Computed values

- yttrium copper silicide (Y2CuSi3) (space group Imm2): r²SCAN single-crystal elastic constant C44 78.3 GPa, single-crystal elastic constant C55 75.2 GPa, single-crystal elastic constant C66 80.0 GPa
- sodium oxide (Na2O) (space group Pnma): r²SCAN ρ 2.676 g/cm³, ⟨d_NN⟩ 2.333 Å, lattice parameter along the a axis 6.014 Å, b lattice parameter 3.656 Å, c-axis lattice parameter 6.996 Å, mean radius of the first coordination shell around the sodium site 2.374 Å; vs measured: Na2O (Fm-3m): density 2.395 g/cm³
- chalcopyrite SnZnP2 (space group I-42d): r²SCAN volume 22.6 Å³/atom
- Rb2Co2PtS4 (space group Fmmm): r²SCAN energy above the convex hull 46 meV atom⁻¹, cohesive energy 3.96 eV atom⁻¹, ρ 4.85 g/cm³, ΔH_f (incl. SOC) -0.796 eV atom⁻¹